First-principles data

TaB₂ (space group Pmmn, orthorhombic) by TM -> unit cell volume 61.92 Å³, number of atoms in the cell 6
B9C7N8 (space group R3m) by r2SCAN -> unit cell volume (hexagonal axes, Z = 3) 679.0 Å³
Sn₃GeO₈ (space group Cmmm, orthorhombic) by rigid-ion Morse (force field) -> unit cell volume 270.7 Å³, number of formula units Z 2
PdInNiSn₂ (space group P3m1, trigonal) by SevenNet-0 (machine-learned potential) -> unit cell volume (5 atoms) 99.65 Å³, volume per atom 19.93 Å³
W₃SeS₄Te (space group Cm, monoclinic) by rev-vdW-DF2 -> unit cell volume (Z = 2) 356.8 Å³
Ga₃PAs₂ (space group C2/m, monoclinic) by GFN1-xTB (tight binding) -> unit cell volume 230.1 Å³, number of atoms in the cell 12
Cs₄Mn₃F₁₂ (space group I4/mmm, tetragonal) by r²SCAN+U -> unit cell volume (Z = 2) 688.6 Å³
Hf5Pd3 (space group P4/mmm) by r2SCAN -> unit cell volume (Z = 1) 151.8 Å³
RhSi (space group C2/m) by r2SCAN -> unit cell volume 104.0 Å³, number of atoms in the cell 8
Cs₂Rb₂AuBr₂Cl (space group P2/m, monoclinic) by HSE06 -> unit cell volume 363.0 Å³, number of atoms in the cell 8
ScZn₄Ga₂ (space group P2/m, monoclinic) by PET-OMat-S (machine-learned potential) -> unit cell volume (7 atoms) 117.2 Å³
CuBeAs (space group P6₃/mmc, hexagonal) by PET-MAD-S 1.6 (machine-learned potential) -> unit cell volume (Z = 2) 86.98 Å³
HfRu₂Cd (space group P4/mmm, tetragonal) by PET-OMat-S (machine-learned potential) -> unit cell volume 66.65 Å³, number of atoms in the cell 4
K₂BaCu(NO₂)₆ (space group Fmmm, orthorhombic) by r2SCAN -> unit cell volume 1269 Å³, number of formula units Z 4
W3Co3C (space group Fd-3m) by r2SCAN -> unit cell volume 1343 Å³, number of formula units Z 16
Ca2TeH2 (space group I4/mmm) by r²SCAN-L -> unit cell volume 186.7 Å³, number of formula units Z 2
KIBr₆ (space group P-1, triclinic) by r2SCAN -> unit cell volume 302.2 Å³, number of atoms in the cell 8
ScAu₂Si₂ (space group I4/mmm, tetragonal) by r2SCAN -> unit cell volume 175.6 Å³, number of atoms in the cell 10, volume per atom 17.56 Å³
Ti₆Mo₂Fe₁₁ (space group P-6m2, hexagonal) by r2SCAN -> unit cell volume 256.5 Å³, number of formula units Z 1
Ti3VAl2C2 (space group P3m1) by PBEsol -> unit cell volume (Z = 1) 104.6 Å³
AgZnAlO3 (space group P21/m) by r2SCAN -> unit cell volume (Z = 12) 819.4 Å³
Rb₄K₂Au₄BrCl (space group Imm2, orthorhombic) by r2SCAN -> unit cell volume (24 atoms) 785.0 Å³, volume per atom 32.71 Å³
SrGdZn₂Ga₂ (space group P-3m1, trigonal) by PET-OMat-S (machine-learned potential) -> unit cell volume (Z = 1) 138.8 Å³
SrRhSi3 (space group I4mm) by r2SCAN -> unit cell volume (10 atoms) 181.1 Å³, volume per atom 18.11 Å³
Ta₃WMo₄Ru₄Pt₄ (space group Immm, orthorhombic) by SevenNet-0 (machine-learned potential) -> unit cell volume 502.9 Å³, number of formula units Z 2, volume per atom 15.72 Å³
CuAl₃ (space group R-3m, rhombohedral) by SevenNet-0 (machine-learned potential) -> unit cell volume (hexagonal axes) 182.2 Å³, number of atoms in the cell 12
D022-TiGa3 (space group I4/mmm) by optB88-vdW -> unit cell volume (8 atoms) 129.4 Å³
BaZn₂ (space group P6/mmm, hexagonal) by MACE-MPA-0 (machine-learned potential) -> unit cell volume 86.99 Å³, number of formula units Z 1
LuAsSe (space group P4/nmm, tetragonal) by rev-vdW-DF2 -> unit cell volume 126.1 Å³, number of atoms in the cell 6
Ca4MoW2SeO16 (space group P2) by PET-OMat-S (machine-learned potential) -> unit cell volume 321.6 Å³, number of formula units Z 1
PtCu₃ (space group I4/mmm, tetragonal) by PBEsol -> unit cell volume (Z = 4) 197.2 Å³
NbW₃Ni₂Al₆ (space group R3m, rhombohedral) by PET-OMat-S (machine-learned potential) -> unit cell volume (hexagonal axes) 511.6 Å³, number of atoms in the cell 36, volume per atom 14.21 Å³